Simulation summary

| crystal | symmetry | method | C K-edge linear dichroism [Mb] | E$_{CBM}$ − E$_{peak}$ for the first C K-edge XANES peak (BSE) [eV] |
|---|---|---|---|---|
| Ho$_{2}$CF$_{2}$ | P$\bar{3}$m1 | BSE on r2SCAN | 1.68 | -2.6 |